Calculated properties

crystal  space group  functional  cell volume V (Z = 1) [Å³]
CsCl-type lithium auride  Pm-3m  DFT-PBE  30.12